Within r2SCAN+rVV10, FeGaTe$_{2}$ (C2/m, monoclinic) is found to have a unit cell volume (16 atoms) of 447.2 Å³.
PdSc24Te11S24 (Pmmm) was studied in HSEsol, where its unit cell volume (Z = 1) equals 1449 Å³.
Al4AsSb2P (Pm) was studied in r²SCAN, where its unit-cell volume equals 203.4 Å³ and its number of formula units Z equals 1.
spinel FeCr2S4 (Fd-3m) was studied in HSEsol, where its volume of the conventional unit cell equals 979.4 Å³ and its number of atoms in the cell equals 56.
Within MACE-MPA-0 (machine-learned potential), MgZn2Te3 (P63mc) is found to have a unit cell volume of 378.2 Å³, a number of formula units Z of 2 and a volume per atom of 31.52 Å³.
Within r²SCAN, ZrVMoGa$_{4}$ (I$\bar{4}$m2, tetragonal) is found to have a cell volume (14 atoms) of 219.2 Å³.
LaBeSi (P$\bar{6}$m2, hexagonal) was studied in PBE, where its cell volume equals 60.75 Å³ and its number of atoms in the cell equals 3.
PH2Cl (Pnma) was studied in r2SCAN+D4, where its volume of the conventional unit cell (16 atoms) equals 278.1 Å³.
GaSb was studied in PBE, where its volume of the unit cell (Z = 4) equals 240.1 Å³.
CdHg$_{4}$SeTe$_{4}$ (Imm2, orthorhombic) was studied in HISS+SOC, where its cell volume V equals 661.2 Å³, its number of formula units Z equals 2 and its volume per atom equals 33.06 Å³.
Within TM, LuCuO2 (P63/mmc) is found to have a cell volume (8 atoms) of 116.9 Å³ and a volume per atom of 14.61 Å³.
Within PBEsol, Rb$_{2}$InScS$_{4}$ (P$\bar{3}$m1, trigonal) is found to have a unit cell volume of 192.7 Å³ and a number of formula units Z of 1.
Within r2SCANh, Ga$_{2}$AlPTe$_{3}$ (Cm, monoclinic) is found to have a unit cell volume (Z = 2) of 389.0 Å³.
La$_{3}$Au (P6$_{3}$/mmc, hexagonal) was studied in PET-OMat-S (machine-learned potential), where its unit cell volume (8 atoms) equals 243.1 Å³.
Within r²SCAN, LaAlSi$_{2}$ (P$\bar{3}$m1, trigonal) is found to have a cell volume V of 173.9 Å³ and a number of formula units Z of 2.
NaAgCdPbO$_{4}$ (I$\bar{4}$, tetragonal) was studied in PBEsol, where its unit cell volume (Z = 2) equals 266.1 Å³.